Compound & Symmetry & System & Theory & Remark & Result \\
\hline
TaNb$_{6}$Ga & Pm$\bar{3}$ & - & r2SCAN meta-GGA & - & number of 4p electrons per gallium atom in filled states 2.4; occupied Ga 4p band center relative to the Fermi level -2.42 eV \\
GaVO$_{4}$ & C2/m & - & CHGNet 0.3.0+D3(BJ) (machine-learned potential) & - & bulk modulus K 114 GPa \\
LiNiH3 & Pm-3m & - & r2SCAN meta-GGA & - & CIELAB lightness L* 90; CIELAB red-green coordinate a* -3; CIE b* 0.00; colour coordinate C* (CIELAB) 3 \\
CaIr$_{3}$ & P3m1 & - & r2SCAN meta-GGA & - & formation enthalpy -0.36 eV atom⁻¹ \\
Ir$_{4}$P$_{4}$Te$_{3}$S & R3 & under biaxial strain of -1.5% in the (0001) plane & HISS & - & lowest optical-branch frequency at the BZ center (negative for an imaginary mode) 120.7 cm^-1 \\
beryllium replacing germanium or silicon at the interface of Si$_{0.5}$Ge$_{0.5}$ grown on (001)-oriented germanium & - & 1.55·10¹⁴ at./cm² & r2SCAN meta-GGA & the alloy is an ordered stand-in & energy for Ge-site substitution in the Si$_{0.5}$Ge$_{0.5}$ interior with respect to the main interfacial site 0.50 eV; energy for Si-site substitution in the Si$_{0.5}$Ge$_{0.5}$ interior with respect to the main interfacial site 0.48 eV \\
Ba$_{2}$MgPd$_{4}$In$_{3}$ & P$\bar{4}$m2 & - & r2SCAN meta-GGA & - & V/N 24.6 Å^3/atom \\
beta-Si$_{3}$N$_{4}$ & P6$_{3}$/m & nearest-neighbor P$_{\mathrm{Si}}$–P$_{\mathrm{Si}}$ pair & HSE06 hybrid DFT & - & E$_{bind}$ (Fermi level at the valence band maximum, positive = bound) -0.70 eV; E$_{bind}$ (Fermi level in the middle of the gap, positive = bound) -0.70 eV; E$_{bind}$ (neutral pair from neutral constituents, positive = bound) 2.98 eV \\
Sc$_{2}$AsS & R$\bar{3}$m & P$_{\mathrm{i}}$ defect & r2SCAN meta-GGA & with one S atom pushed out of its site & volume change on inserting one P atom 36.9 Å^3 \\
CoFeBrCl$_{4}$ & C2/m & - & r2SCAN+U+rVV10 & - & in-plane m$_{e}$* 17 m_e; m*$_{DOS}$ (electrons) 13 m_e; effective density of states in the conduction band at 300 K 1.2e+21 cm^-3; gap to the next-higher conduction band in the same spin channel 0.02 eV; hole mass 38 m_e; in-plane m$_{h}$* 31 m_e \\
zinc-blende BeTe(110) on tetragonal Ba$_{2}$SnO$_{4}$(001), coincidence cell 2 & - & - & r2SCAN+rVV10 & - & work per unit area to separate the interface into two free surfaces 0.257 J m⁻²; shortest film–substrate distance 3.58 Å; interfacial dipole 0.189 eV \\
Y$_{3}$PS$_{6}$ & Cmc2$_{1}$ & - & r2SCAN shifted to the HSE06 gap & - & refractive index n$_{a}$ at 589 nm 2.67; refractive index n$_{b}$ at 589 nm 2.68; index of refraction along c at a wavelength of 589 nm 2.67 \\
Sc$_{2}$Ni$_{3}$Ru & P6$_{3}$/mmc & - & r2SCAN meta-GGA & - & unscreened Drude plasma energy 3.19 eV; lowest bare plasma energy over all polarisations 2.84 eV; first (lowest) plasmon energy 9.75 eV; plasmonic quality factor −ε$_{1}$/ε$_{2}$ at 633 nm 0.07; solar absorptivity of the opaque material 38 %; visible light transmittance of a 10 nm film 18 % \\
hexagonal Ta$_{2}$GaC(0001) on hexagonal Mg(0001) & - & - & r2SCAN+rVV10 & - & work per unit area to separate the interface into two free surfaces 3.30 J m⁻²; shortest film–substrate distance 3.03 Å; work function difference (Ta$_{2}$GaC minus Mg) 1.16 eV \\
Mg6NiPt5 & Cmmm & - & r2SCAN meta-GGA & - & avg. Bader charge (Mg) 1.61 e; avg. Bader charge (Ni) -0.82 e; avg. Bader charge (Pt) -1.77 e \\
Sr$_{2}$DyOsO$_{6}$ & C2/m & - & HSE06 hybrid DFT & 4f levels left out & theoretical smallest direct band-gap energy E$_{g}$,dir 2.39 eV; theoretical band gap including spin-orbit coupling 2.05 eV \\
Hg$_{3}$Zn$_{5}$S$_{5}$Se$_{3}$ & P3m1 & - & r2SCAN meta-GGA & - & formation enthalpy -0.62 eV atom⁻¹ \\
CaInAlF6 & P312 & - & r2SCAN meta-GGA & - & conduction-band Fröhlich electron–phonon coupling constant 8.20; hole Fröhlich coupling constant 11.4; average LO phonon energy 30 meV \\
Sr$_{2}$ZnF$_{6}$ & Cmce & holes & HSE06 with spin–orbit coupling & The holes are so heavy that they may hop rather than move in bands, which the calculation assumes & maximum PF/τ at 300 K 21 ×10¹⁰ W/(m K² s); maximum PF/τ at 600 K 25 ×10¹⁰ W/(m K² s); maximum PF/τ at 900 K 27 ×10¹⁰ W/(m K² s) \\
MnGeI$_{4}$ & C2/m & - & HSE06 hybrid DFT & - & theoretical monolayer band gap 3.16 eV \\
SrTaP$_{2}$O$_{8}$ & C2/m & - & DFT (PBEsol) & - & V/N 13.5 Å^3/atom \\
Sn$_{3}$Te & P4/mmm & - & r2SCAN+rVV10 & - & bulk modulus K 52 GPa \\
Cu$_{3}$CS$_{4}$ & I$\bar{4}$2m & -0.5% uniaxial deformation along [001] & r2SCAN meta-GGA & - & average strain perpendicular to the loading direction 0.190 % \\
RbTmSeS & R3m & - & r2SCAN+rVV10 & - & m*$_{DOS}$ (electrons) 1.3 m_e; effective density of states in the conduction band at 300 K 3.7e+19 cm^-3; energy offset of the second conduction band from the first 2.46 eV; hole mass 0.78 m_e; hole DOS effective mass 1.6 m_e; effective density of states for holes at T = 300 K 5.2e+19 cm^-3 \\